Calculated properties

Zr₂Cu₂GeSiSb₂ [P4̄m2, tetragonal] was studied in HSE, where its cell volume (8 atoms) equals 147.6 Å³ and its volume per atom equals 18.45 Å³.
Al₄Sb₃As [Amm2, orthorhombic] was studied in GGA-PBEsol, where its cell volume equals 440.0 Å³ and its number of formula units Z equals 2.